At the DFT (r2SCAN) level, La₂Au₃ZnGa₄ (P4̄m2) shows a calculated E_g (with SOC) of 0.00 eV.
According to DFT (r2SCAN), BaSrHfSnO₆ (F4̄3m) has an EFG V_zz (Ba) of 0.00 ×10²¹ V/m², an EFG V_zz (Sr) of 0.00 ×10²¹ V/m², an EFG V_zz (Hf) of 0.00 ×10²¹ V/m², an EFG V_zz (Sn) of 0.00 ×10²¹ V/m², an EFG V_zz (O) of 4.53 ×10²¹ V/m² and a η_Q(O) of 0.32.
At the r2SCAN+U+rVV10 level, MnH₁₀C₈O₁₂ (P1̄) shows an electron effective mass along a of 1.1 m0 and an electron effective mass m* along a direction tilted 2° from the reciprocal axis b* of 33 m0.
At the DFT (r2SCAN) level, PbY₂Si₂S₈ (Cc) shows a mean atoms-in-molecules (AIM) charge on Pb of 1.18 e, a mean atoms-in-molecules (AIM) charge on Y of 2.07 e, a mean atoms-in-molecules (AIM) charge on Si of 2.72 e and a mean atoms-in-molecules (AIM) charge on S of -1.35 e.
At the DFT (r2SCAN) level, Ba₃Ag₄Ge₂ (C2/m) shows an interband ε_2 at 0.5 eV of 51, an interband ε_2 at 0.75 eV of 31, an interband ε_2 at 1 eV of 21, an interband ε_2 at 1.25 eV of 14, an interband ε_2 at 1.5 eV of 20 and an interband ε_2 at 2 eV of 13.
At the rVV10 level, Ta₂NbSe₆H₃ (Cm) shows a K_0 of 53 GPa.
At the LAK level, ScCoIr₂B₂ (Cccm) (remark: doubtful: it includes the strain energy of another functional's geometry) shows an alloy formation enthalpy from the P6/mmm parent compounds ScIr₃B₂ and ScCo₃B₂ of -31.26 meV per atom.
At the r2SCAN+rVV10 level, Ac₂CdBr₈ (C2/m) shows a calculated monolayer bandgap E_g of 3.82 eV, a calculated monolayer direct band gap of 3.85 eV and a calculated SOC-included band gap E_g of the monolayer of 3.77 eV.